First-principles data

r²SCAN + SOC predicts that C9H7NS2 (space group P2_1/c) has a VB spin splitting of 0.00 meV, a k-linear spin-splitting coefficient of the valence band of 0.00 eV Å, a conduction-band spin splitting Δ_c of 0.00 meV and a conduction-band spin-splitting constant α of 0.00 eV Å. r²SCAN + SOC gives LaSiBO5 (space group P31) a VB spin splitting of 0.00 meV, a conduction-band spin splitting Δ_c of 17 meV and a conduction-band spin-splitting constant α of 0.07 eV Å. r²SCAN + SOC gives Sr2SiSe2S2 (space group P2_1/m) a VB spin splitting of 0.00 meV, a k-linear spin-splitting coefficient of the valence band of 0.00 eV Å, a conduction-band spin splitting Δ_c of 0.00 meV and a conduction-band spin-splitting constant α of 0.00 eV Å. r²SCAN + SOC predicts that TlGaOS (space group Pca2_1) has a VB spin splitting of 0.00 meV and a conduction-band spin splitting Δ_c of 48 meV. r²SCAN + SOC gives Bi3InTe6 (space group Cmc2_1) a VB spin splitting of 49 meV, a conduction-band spin splitting Δ_c of 87 meV and a conduction-band spin-splitting constant α of 2.2 eV Å. r²SCAN + SOC gives KNaYF5 (space group C2/c) a VB spin splitting of 0.00 meV, a k-linear spin-splitting coefficient of the valence band of 0.00 eV Å, a conduction-band spin splitting Δ_c of 0.00 meV and a conduction-band spin-splitting constant α of 0.00 eV Å. r²SCAN + SOC predicts that C6H5AgN2O2S (space group P21/c) has a VB spin splitting of 0.00 meV, a k-linear spin-splitting coefficient of the valence band of 0.00 eV Å, a conduction-band spin splitting Δ_c of 0.00 meV and a conduction-band spin-splitting constant α of 0.00 eV Å. r²SCAN + SOC predicts that (C6H8N4)Cl2 (space group C2/m) has a VB spin splitting of 0.00 meV, a k-linear spin-splitting coefficient of the valence band of 0.00 eV Å, a conduction-band spin splitting Δ_c of 0.00 meV and a conduction-band spin-splitting constant α of 0.00 eV Å. r²SCAN + SOC predicts that CdBrCl2 (space group P-1) has a VB spin splitting of 0.00 meV, a k-linear spin-splitting coefficient of the valence band of 0.00 eV Å, a conduction-band spin splitting Δ_c of 0.00 meV and a conduction-band spin-splitting constant α of 0.00 eV Å. r²SCAN + SOC gives KAuH2F8 (space group C2/m) a VB spin splitting of 0.00 meV, a k-linear spin-splitting coefficient of the valence band of 0.00 eV Å, a conduction-band spin splitting Δ_c of 0.00 meV and a conduction-band spin-splitting constant α of 0.00 eV Å. r²SCAN + SOC gives CaHgGa2Br8 (space group R-3) a VB spin splitting of 0.00 meV, a k-linear spin-splitting coefficient of the valence band of 0.00 eV Å, a conduction-band spin splitting Δ_c of 0.00 meV and a conduction-band spin-splitting constant α of 0.00 eV Å. r²SCAN + SOC predicts that BaSrZrO4 (space group I4mm) has a VB spin splitting of 0.00 meV, a k-linear spin-splitting coefficient of the valence band of 0.05 eV Å and a conduction-band spin splitting Δ_c of 0.00 meV.